DFT results

Formula & Symmetry & Theory & Pressure coefficient of the highest zone-center phonon frequency [cm⁻¹ per GPa] & Grüneisen parameter γ of the highest Γ-point mode & Pressure derivative of the highest Raman-active phonon frequency [cm⁻¹ per GPa] & γ_min for Γ-point modes with ω > 50 cm⁻¹ & Bulk modulus B under hydrostatic conditions [GPa] & Highest Γ-point phonon frequency without LO–TO splitting [cm⁻¹] \\
\hline
NiAlGe & F-43m & r²SCAN & 4.21 & 1.95 & 4.21 & 1.95 & 136 & 294 \\